{"compound": "Sr3LaNb3O12", "space_group": "R3", "method": "r2SCAN", "cell volume (hexagonal axes) [Å³]": 760.9, "number of formula units Z": 3}
{"compound": "copper molybdate", "space_group": "P2/c", "method": "r2SCAN", "unit cell volume [Å³]": 129.6, "number of atoms in the cell": 12, "volume per atom [Å³]": 10.80}
{"compound": "In2Ga2AlAs5", "space_group": "I-4m2", "method": "PBEsol", "unit cell volume [Å³]": 495.7, "number of formula units Z": 2}
{"compound": "rutile hafnium oxide", "space_group": "P4_2/mnm", "method": "PET-OMAD-S (machine-learned potential)", "volume of the conventional unit cell (6 atoms) [Å³]": 74.25}
{"compound": "Sc2Rh2Ga3Ge", "space_group": "Cm", "method": "r2SCAN", "volume of the conventional unit cell (16 atoms) [Å³]": 263.2}
{"compound": "In2Ga2Se2STe", "space_group": "Cm", "method": "r2SCAN+D3(BJ)", "volume of the conventional unit cell [Å³]": 443.0, "number of formula units Z": 2, "volume per atom [Å³]": 27.69}
{"compound": "BiIn3PAs3", "space_group": "Amm2", "method": "PET-MAD-S 1.6 (machine-learned potential)", "unit cell volume [Å³]": 476.2, "number of formula units Z": 2}
{"compound": "CdI2-type hafnium diselenide", "method": "rev-vdW-DF2", "cell volume V (Z = 1) [Å³]": 74.50}